Q: What does DFT (PBE) give for Hg2CdSTe2 (P3m1)?
A: The unit cell volume (6 atoms) is 197.8 Å³.

Task: estimate the vdW-DF2 result for Mg2Si (Fm-3m).
Answer: volume of the conventional unit cell (Z = 4) 267.4 Å³